Calculated properties

We ran r2SCAN+U on KCr(CO3)2 (space group R-3) and found that its mean atoms-in-molecules (AIM) basin volume for K is 19.4 Å3, its mean atoms-in-molecules (AIM) basin volume for Cr is 7.8 Å3, its mean atoms-in-molecules (AIM) basin volume for C is 3.2 Å3 and its mean atoms-in-molecules (AIM) basin volume for O is 14.3 Å3.
When Pr₂ZrS₅ (space group Pnma, orthorhombic) (calculated at 300 K) is calculated with DFT-r2SCAN, the lattice contribution to the thermal conductivity is 2.7 W/mK, the monoisotopic lattice thermal conductivity is 2.8 W/mK, the lattice thermal conductivity κL for 100 nm grains is 1.9 W/mK, the lattice component of thermal diffusivity is 1.6 mm²/s, the CV/V is 1.73 MJ/(m³ K) and the heat-capacity-weighted anharmonic linewidth (% of frequency) is 1.7.
We ran G0W0 with spin-orbit coupling on SrTcN3 (space group C2/c) and found that its calculated E_gap is 2.79 eV.
We ran r2SCAN+rVV10 on the Rb₃BAs₂ (001) surface (space group C2/c, monoclinic) (top layer Rb, then As) and found that its surface energy per unit area is 0.32 J m⁻².
When the 119Sn Mössbauer parameters of MnTiSnO₆ (space group P4₂nm, tetragonal) is calculated with DFT-r2SCAN, the Sn Mössbauer isomer shift with respect to CaSnO₃ or SnO₂ is 0.09 mm/s, the quadrupole splitting ΔEQ of Sn is 0.40 mm/s, the Vzz at the Sn nucleus is -4.48 ×10²¹ V/m² and the asymmetry parameter η of the Sn EFG tensor is 0.74.
We ran DFT (LDA) on TiMo2Ga9 (space group Fmmm) and found that its density of states within about 0.4 eV of the Fermi energy is 0.426 states/eV per atom.
We ran DFT-r2SCAN on Pd₆AgSn (space group P4/mmm, tetragonal) and found that its tin 5p occupation number per atom is 2.4 and its occupied Sn 5p band centre relative to EF is -4.26 eV.
When Y3NiAlS7 (space group P63) is calculated with r2SCAN shifted to the HSE06 gap, the direct optical absorption onset E_onset at 1 μm⁻¹ is 3.02 eV, the calculated absorption onset relative to the band gap is 0.10 eV, the direct optical absorption onset E_onset at 10 μm⁻¹ is 3.11 eV, the optical absorption coefficient for vertical transitions at a wavelength of 589 nm is 0.00 per μm and the ideal solar cell efficiency η (thickness L = 0.5 μm, direct absorption) is 4.1 %.
We ran r2SCAN+rVV10 on LaHICl (space group P6₃mc, hexagonal) (calculated at 300 K) and found that its lattice contribution to the thermal conductivity along a within one grain of size 100 nm is 5.3 W/mK, its lattice thermal conductivity along the b axis within a single 100 nm grain is 5.3 W/mK and its phonon thermal conductivity in the c direction inside one 100 nm grain is 0.53 W/mK.
We ran DFT-r2SCAN on VSbO₅ (space group C2/c, monoclinic) and found that its formation energy per atom is -1.98 eV atom⁻¹.
We ran r2SCAN+rVV10 on BaTaSbS6 (space group P312) and found that its Vzz at the Ba nucleus is -3.01 ×10²¹ V/m², its asymmetry parameter η of the Ba EFG tensor is 0.00, its abs(CQ) for Ba is 17.2 MHz, its max. NQR freq. (Ba) is 8.59 MHz, its Vzz at the Ta nucleus is -4.89 ×10²¹ V/m² and its asymmetry parameter η of the Ta EFG tensor is 0.00.
When Y₂AgBiO₆ (space group R3, rhombohedral) is calculated with DFT-HSE06, the electronic dielectric constant is 4.24, the index of refraction is 2.06, the birefringence magnitude is 0.058, the R (below Eg) is 0.120 and the clamped-ion polarisability is 18.3 Å³ per formula unit.
We ran DFT-r2SCAN on Hf4NbZn3 (space group P4/mmm) and found that its imaginary part of the interband dielectric function at 3 eV is 16 and its imaginary part of the interband dielectric function at 5 eV is 10.
We ran TASK on Rb₂Au₆SnSi (space group R3m, rhombohedral) (remark: doubtful: the gap is so narrow that the bands may be crossed or inverted) and found that its calculated E_gap is 0.14 eV.
We ran r2SCAN+rVV10 on CuCdIn₄ (space group P4/mcc, tetragonal) and found that its theoretical density is 8.09 g/cm3, its energy relative to the most stable decomposition products is 34 meV atom⁻¹, its atomisation energy per atom is 2.68 eV atom⁻¹ and its electronic density of states at the Fermi level N(EF) is 0.36 per eV per atom.
We ran DFT-r2SCAN on CuSnAs (space group P3m1) and found that its Cu–As nearest-neighbor distance is 2.39 Å and its Cu–Sn nearest-neighbor distance is 2.79 Å.